First-principles data

YVGe3 (No. 65) | PBE | unit cell volume (Z = 4) 397.0 Å³
Ca5ZnTi6O18 (P3) | r2SCAN | unit cell volume (30 atoms) 335.1 Å³
C17H15BF2N2O2 (No. 2) | r²SCAN+rVV10 | unit cell volume (78 atoms) 727.7 Å³
CdSn4Te5 (No. 156) | r²SCAN+rVV10 | unit cell volume 655.4 Å³ | number of atoms in the cell 20 | volume per atom 32.77 Å³
La5InSc2O12 (P1) | PBEsol | unit cell volume (20 atoms) 311.0 Å³
pyroxene-type BiGaO3 | SevenNet-0 (machine-learned potential) | unit cell volume (Z = 4) 290.1 Å³
NaAs (No. 123) | revPBE | unit cell volume (Z = 1) 43.67 Å³ | volume per atom 21.83 Å³
TaNiSi (No. 62) | r²SCAN+rVV10 | unit cell volume 157.9 Å³ | number of atoms in the cell 12 | volume per atom 13.16 Å³
GaAl5P3Sb3 (No. 25) | r2SCAN | unit cell volume 294.3 Å³ | number of formula units Z 1
VNb4 (No. 166) | r2SCAN | unit cell volume (hexagonal axes, 15 atoms) 256.9 Å³
HgCrF5 (No. 15) | r²SCAN+U | unit cell volume (Z = 4) 393.1 Å³ | volume per atom 14.04 Å³
Ta2VPd12 (No. 87) | r2SCAN | unit cell volume (30 atoms) 450.5 Å³